Na2InCrO4 [P2/m] by HSE06 hybrid DFT -> theoretical least direct gap 4.29 eV